First-principles data

Task: estimate the PBEsol+DMFT result for tetragonal Fe2CoSi (I4/mmm, no. 139).
Answer: electronic heat capacity coefficient γ 90.28 mJ/(mol K²)

Task: estimate the PBEsol+DMFT result for monoclinic TiTeH2 (Cm, no. 8).
Answer: electronic heat capacity coefficient γ 2.144 mJ/(mol K²)

Q: What does PBEsol+DMFT give for orthorhombic TiGaSi (Cmcm, no. 63) (under uniaxial strain of +1.6% in the [010] direction)?
A: The electronic heat capacity coefficient γ is 4.278 mJ/(mol K²).

Q: What does PBEsol give for trigonal ordered ZnS0.5Te0.5 (P3m1, no. 156)?
A: The entropy at 298.15 K is 72.14 J/(mol K).

Q: What does r²SCAN give for orthorhombic La6Ga2Al (Immm, no. 71)?
A: The energy above hull is 49 meV/atom, the cohesive energy is 4.05 eV/atom, the states at Fermi level is 0.87 per eV per atom, the unenhanced Sommerfeld coefficient is 18.36 mJ/(mol K²) and the density is 5.77 g/cm³.

Q: What does r²SCAN give for monoclinic Fe2CoRuSb8 (P2/m, no. 10)?
A: The energy above hull is 74 meV/atom, the cohesive energy is 3.44 eV/atom, the states at Fermi level is 0.13 per eV per atom, the unenhanced Sommerfeld coefficient is 3.7 mJ/(mol K²), the density is 8.34 g/cm³ and the formation energy with spin-orbit coupling is -0.042 eV/atom.

Task: estimate the PBEsol+DMFT result for cubic TaCo (Pm-3m, no. 221) (biaxial ε∥ = -1%, (001) plane) (remark: not the ground state).
Answer: electronic heat capacity coefficient γ 12.916 mJ/(mol K²)

Q: What does PBEsol+DMFT give for hexagonal HfNiP (P63/mmc, no. 194)?
A: The electronic heat capacity coefficient γ is 4.566 mJ/(mol K²).

Task: estimate the r²SCAN result for orthorhombic BaPtSi2 (Pmmn, no. 59).
Answer: energy above hull 22 meV/atom, cohesive energy 5.06 eV/atom, states at Fermi level 0.36 per eV per atom, unenhanced Sommerfeld coefficient 3.44 mJ/(mol K²), density 7.15 g/cm³ and formation energy with spin-orbit coupling -0.792 eV/atom

Q: What does r2SCAN+rVV10 give for orthorhombic Ag3SbSe4 (Pmn21, no. 31)?
A: The isochoric heat capacity (50 K) is 103.2 J/(mol K), the isochoric heat capacity (100 K) is 155.2 J/(mol K), the isochoric heat capacity (200 K) is 185.6 J/(mol K), the isochoric heat capacity (298 K) is 192.8 J/(mol K), the isochoric heat capacity (600 K) is 197.6 J/(mol K) and the isochoric heat capacity (1000 K) is 199.2 J/(mol K).

Q: What does r²SCAN give for orthorhombic Hf4FeGa3 (Pmm2, no. 25)?
A: The energy above hull is 92 meV/atom, the cohesive energy is 5.25 eV/atom, the states at Fermi level is 0.61 per eV per atom, the unenhanced Sommerfeld coefficient is 11.60 mJ/(mol K²), the density is 11.26 g/cm³ and the formation energy with spin-orbit coupling is -0.427 eV/atom.

Q: What does r²SCAN give for tetragonal CeMg (P4/mmm, no. 123)?
A: The cohesive energy is 2.86 eV/atom, the states at Fermi level is 1.01 per eV per atom, the unenhanced Sommerfeld coefficient is 4.78 mJ/(mol K²) and the density is 4.55 g/cm³.
In the lab, CeMg (Pm-3m) shows a Sommerfeld coefficient of 35 mJ/(mol K²) (specific heat).

Q: What does r2SCAN+rVV10 give for amorphous Te19.4O63.9B16.7 (remark: a learned potential made the glass)?
A: The vibrational entropy at 300 K is 2.25 k_B per atom and the zero-point energy is 90.3 meV/atom.

Q: What does PBEsol give for rhombohedral ordered Ge0.75Si0.25 (R3m, no. 160)?
A: The lowest optical phonon at the zone centre (negative if imaginary) is 65.02 cm⁻¹, the mean linear thermal expansion coefficient at 300 K is 5.524 10⁻⁶/K, the thermal expansion coefficient across the c axis at 300 K is 5.420 10⁻⁶/K, the thermal expansion coefficient along the c axis at 300 K is 5.730 10⁻⁶/K, the mean Grüneisen parameter at 300 K is 0.730 and the heat capacity at constant pressure at 300 K is 22.45 J/(mol K).

Task: estimate the PBEsol+DMFT result for NiAsS4 (C2/m).
Answer: electronic heat capacity coefficient γ 12.810 mJ/(mol K²)

Q: What does r²SCAN give for tetragonal V3MoRu2 (P4/mmm, no. 123)?
A: The energy above hull is 23 meV/atom, the cohesive energy is 5.67 eV/atom, the states at Fermi level is 0.73 per eV per atom, the unenhanced Sommerfeld coefficient is 10.26 mJ/(mol K²) and the density is 9.13 g/cm³.

Task: estimate the r2SCAN+U result for BiMnO(AsO4) (P-1).
Answer: isochoric heat capacity (50 K) 32.8 J/(mol K), isochoric heat capacity (100 K) 75.2 J/(mol K), isochoric heat capacity (200 K) 126.4 J/(mol K), isochoric heat capacity (298 K) 153.6 J/(mol K), isochoric heat capacity (600 K) 184.8 J/(mol K) and isochoric heat capacity (1000 K) 193.6 J/(mol K)

Task: estimate the r²SCAN result for cubic Co10GeB3 (Fm-3m, no. 225).
Answer: energy above hull 61 meV/atom, cohesive energy 5.06 eV/atom, states at Fermi level 1.08 per eV per atom, unenhanced Sommerfeld coefficient 35.6 mJ/(mol K²) and density 8.36 g/cm³

Q: What does PET-MAD, harmonic, at constant volume, on a structure that the potential relaxed and DFT didn't give for monoclinic Si2Bi2Se (P2/m, no. 10)?
A: The harmonic heat capacity at 298 K by a learned potential is 113.5 J/(mol K).

Task: estimate the r²SCAN result for Th2Ni17-type Lu2Co17.
Answer: energy above hull 0.0 meV/atom, cohesive energy 4.77 eV/atom, states at Fermi level 0.86 per eV per atom, unenhanced Sommerfeld coefficient 38.4 mJ/(mol K²) and density 9.61 g/cm³
As measured, it has a density of 9.29 g/cm³ (Th2Ni17 type, X-ray density).

Q: What does r²SCAN give for orthorhombic ScFe5Ga7 (Imm2, no. 44)?
A: The energy above hull is 12 meV/atom, the cohesive energy is 3.89 eV/atom, the states at Fermi level is 0.41 per eV per atom, the unenhanced Sommerfeld coefficient is 12.6 mJ/(mol K²) and the density is 7.31 g/cm³.

Task: estimate the r2SCAN, harmonic, at constant volume result for TiTaC2 (I41/amd).
Answer: harmonic heat capacity at 298 K by r2SCAN 71.2 J/(mol K)

Q: What does r²SCAN give for orthorhombic BaPtIn2 (Cmcm, no. 63)?
A: The energy above hull is 0.0 meV/atom, the cohesive energy is 3.91 eV/atom, the states at Fermi level is 0.41 per eV per atom, the unenhanced Sommerfeld coefficient is 3.84 mJ/(mol K²), the density is 8.62 g/cm³ and the formation energy with spin-orbit coupling is -0.764 eV/atom.

Task: estimate the r²SCAN result for orthorhombic Y2RhPt (Amm2, no. 38).
Answer: energy above hull 26 meV/atom, cohesive energy 5.93 eV/atom, states at Fermi level 0.52 per eV per atom, unenhanced Sommerfeld coefficient 4.84 mJ/(mol K²), density 9.14 g/cm³ and formation energy with spin-orbit coupling -1.067 eV/atom